Simulation summary

We ran MACE-MPA-0 (machine-learned potential) on ordered Mg₀.₂₅Cd₀.₇₅Ge₂ in R3̄m and found that its ΔE_f is 0.13 eV atom⁻¹.
When Ca₂RhB in R3m is calculated with r2SCAN+rVV10, the average partial charge on rhodium by Bader partitioning is -1.34 e and the average partial charge on boron by Bader partitioning is -0.40 e.
When the 155Gd Mössbauer parameters of KGdTa₂O₇ in P4/mmm is calculated with DFT-r2SCAN, the Gd isomer shift relative to the SmPd₃ source is 0.73 mm/s, the Gd quadrupole coupling constant is 2.02 mm/s, the electric field gradient V_zz at Gd is 4.59 ×10²¹ V/m² and the quadrupole asymmetry parameter for gadolinium is 0.00.
When Pd3Au3Te8 in R-3m is calculated with r2SCAN+rVV10, the imaginary part of the interband dielectric function at 0.5 eV is 75, the imaginary part of the interband dielectric function at 0.75 eV is 52, the imaginary part of the interband dielectric function at 1 eV is 36, the imaginary part of the interband dielectric function at 1.25 eV is 29, the imaginary part of the interband dielectric function at 1.5 eV is 22 and the imaginary part of the interband dielectric function at 2 eV is 14.
When MgScGaO₄ in Imma is calculated with DFT-r2SCAN, the static dielectric constant is 11.6.
When C₁₂H₁₆N₆O₁₀ in P1̄ is calculated with r2SCAN+rVV10, the bulk modulus B_0 is 32 GPa.
We ran MACE-MPA-0 (machine-learned potential) on Mo₂IrGe₂ in P4/mbm and found that its wavenumber of the lowest-lying optical phonon at the Brillouin zone centre (negative if imaginary) is -46.89 cm^-1.
When β-lithium metatitanate in C2/c (for T = 300 K) is calculated with DFT-r2SCAN, the phonon thermal conductivity in the a direction inside one 100 nm grain is 2.9 W m-1 K-1, the κ_L ∥ b (within one 100 nm grain) is 3.0 W m-1 K-1 and the intragranular κ_lat along the c axis (grain size 100 nm) is 2.2 W m-1 K-1.
We ran PBEsol+DMFT on MoCo₅ in Cmmm (ε_biax = +1.5% in the (100) plane) and found that its largest persistent d-electron local moment in the paramagnet is 0.585 μB, its largest instantaneous d-shell magnetic moment is 1.782 μB and its QP mass enhancement is 1.871.
We ran WC on Ba₂CuZn in P6₃/mmc and found that its ΔE_f is -0.05 eV atom⁻¹.
We ran B3LYP+SOC on ordered Mg₀.₅Hg₀.₅Te in P4̄m2 and found that its calculated VBM–CBM gap is 1.21 eV.
We ran r2SCAN+U on W3SbO12(NO2) in R-3m and found that its V/N is 14.3 Å³/atom.
When As₂Te₂O₉ in Cc is calculated with DFT-r2SCAN (remark: signs depend on the cell's orientation), the EO coefficient r33 is 4.84 pm/V, the EO coefficient r31 is -2.03 pm/V, the EO coefficient r62 is -1.16 pm/V, the EO coefficient r23 is -0.87 pm/V, the EO coefficient r53 is -0.85 pm/V and the EO coefficient r21 is -0.74 pm/V.
We ran DFT-r2SCAN on the (112̄0) face of Cs₃AgI₂ in P3̄m1 and found that its γ_surf is 0.14 J m⁻².
When Rh2Co3Ni in P3m1 is calculated with vdW-DF-cx, the density of states within about 0.2 eV of the Fermi energy is 1.231 states/eV per atom, the spin polarization near E_F is -19.21 % and the largest local spin magnetic moment μ_spin is 1.653 μB.
When R-3m HgIn(01-12) on Ia-3 Y2O3(110) is calculated with r2SCAN+rVV10 with HSE06 band edges (remark: this method failed a lab check: a barrier's change between two metals on one substrate), the φ_Bn is 1.81 eV and the φ_Bp is 3.87 eV.
When the (101̄) face of CrSiF₆ in P1̄ (outermost layer F, subsurface F and F) is calculated with r2SCAN+U, the local magnetic moment of the topmost Cr atoms is 3.12 μB.
We ran r2SCAN+rVV10 on C₁₀H₅Ag₂N₃O₄ in Cc and found that its ratio of bulk modulus to shear modulus is 2.28, its longitudinal speed of sound is 3.84 km s⁻¹, its transverse elastic wave velocity v_t is 2.02 km s⁻¹, its average sound velocity is 2.26 km s⁻¹, its Debye temperature θ_D is 306 K and its minimum lattice contribution to the thermal conductivity is 0.91 W m-1 K-1.
When Cs₂Pd₂PtSe₄ in Fmmm (ε_biax = +1.5% in the (010) plane) is calculated with DFT-PBEsol, the V/N is 28.9 Å³/atom.
When Cu2HgSnSe2Te2 in C2 is calculated with DFT-PBEsol, the bulk modulus B_0 is 56 GPa.
We ran DFT-r2SCAN on Hf4Nb2Ga3C3 in C2/c and found that its intraband plasma frequency is 2.67 eV, its root-mean-square Fermi velocity is 3.53 ×10⁵ m/s, its figure of merit ρ_0λ is 27.8 ×10⁻¹⁶ Ω m², its lowest Drude plasma frequency is 2.19 eV, its largest principal value of ω_p is 2.92 eV and its ρ_0λ along the best axis is 25.1 ×10⁻¹⁶ Ω m².
We ran DFT-HSE06 on SnGeO4 in I-4 and found that its calculated VBM–CBM gap is 4.64 eV.
When Rb₃MoF₆ in P2₁/c is calculated with r2SCAN+U, the V/N is 19.6 Å³/atom.
We ran DFT-HSE06 on GeP₄Se₈ in F4̄3m and found that its calculated minimum direct energy gap is 1.33 eV and its bandgap calculated with spin–orbit coupling (SOC) is 0.57 eV.